Computed values

CuMnFeO4 (copper manganese iron oxide) (space group P4122, no. 91), (112) surface
functional: r²SCAN
specific surface energy: 1.18 J/m²

Na2Y2SnS6 (sodium yttrium tin sulfide) (space group C2/m, no. 12)
functional: r²SCAN
EFG tensor eigenvalue V_zz for Sn: -6.37 ×10²¹ V/m²
η_Q(Sn): 0.10

CaFeV(P2O7)2 (space group P1, no. 1)
functional: r2SCAN+U
elastic constant C45: 11.9 GPa
elastic constant C46: -2.4 GPa
elastic constant C56: 3.5 GPa

Sr11In7 (space group Fm-3m)
functional: r²SCAN
Fermi-level density of states: 0.36 per eV per atom

Pm-3m YAg(100) on P-3m1 Hf2N2S(01-11)
functional: r2SCAN+rVV10
remark: this method failed a lab check: work of separation
interfacial work of separation: 2.15 J/m²

CaGe2O5 (space group P-1, no. 2), -2.25% biaxial strain in (001), no Poisson relaxation
functional: HSE06
calculated bandgap: 5.04 eV

Zr3AlC (zirconium aluminum carbide) (space group Pm-3m, no. 221), cell parameters taken from Ti3AlC
functional: HSEsol
calculated bandgap: 0.00 eV

Na4Mn2O5 (sodium manganese oxide) (space group Fddd, no. 70)
functional: r2SCAN+U
ΔE_hull: 0.0 meV/atom
calculated density: 3.56 g/cm^3

Ta2Nb7 intermetallic (space group C2/m, no. 12), (010) surface, 7.0 Å thin film
functional: PET-OMAD-S (machine-learned potential)
specific surface energy: 2.19 J/m²

LaRuIrGe2 (space group I-4m2)
functional: r²SCAN
5d orbital population per Ir atom (occupied states): 8.0
Ir 5d-band center vs. E_F (occupied states): -3.19 eV
4s orbital population per Ge atom (occupied states): 1.3
Ge 4s-band center vs. E_F (occupied states): -9.50 eV
4p orbital population per Ge atom (occupied states): 2.7
Ge 4p-band center vs. E_F (occupied states): -3.77 eV

Y2SnSi2 (yttrium tin silicide) (space group P4/mbm, no. 127), tin-119 Mössbauer spectra
functional: r²SCAN
tin isomer shift referenced to SnO2 or CaSnO3: 2.33 mm/s
Mössbauer quadrupole splitting of tin: 1.53 mm/s
EFG tensor eigenvalue V_zz for Sn: -18.4 ×10²¹ V/m²
η_Q(Sn): 0.00

Na3AgPu2Se6 (sodium silver plutonium selenide) (space group C2/m, no. 12)
functional: r2SCAN+rVV10
ΔE_hull: 23 meV/atom
cohesive energy per atom: 3.87 eV/atom
calculated density: 6.33 g/cm^3
formation energy per atom including spin-orbit coupling: -1.363 eV/atom